- rhombohedral antimony: optB86b-vdW calculated E_g 0.0 eV [measured: Sb (amorphous): band gap 0.1 eV]